Within r2SCAN+rVV10, Bi5SnAu4 [C2/m, monoclinic] is found to have a formation energy relative to the convex hull of 77 meV per atom, a cohesive energy Ec of 3.10 eV atom⁻¹, an electronic density of states at the Fermi level N(EF) of 0.35 per eV per atom, a bare Sommerfeld coefficient of 8.1 mJ/(mol K²), a crystallographic density Dx of 11.96 g cm⁻³ and an energy of formation including the spin-orbit interaction of 0.062 eV atom⁻¹.

Within r2SCAN+rVV10, CsNiUTe3 [Cmcm] is found to have a formation energy relative to the convex hull of 6 meV per atom, a cohesive energy Ec of 4.11 eV atom⁻¹, an electronic density of states at the Fermi level N(EF) of 0.28 per eV per atom, a bare Sommerfeld coefficient of 3.96 mJ/(mol K²), a crystallographic density Dx of 6.61 g cm⁻³ and an energy of formation including the spin-orbit interaction of -0.909 eV atom⁻¹.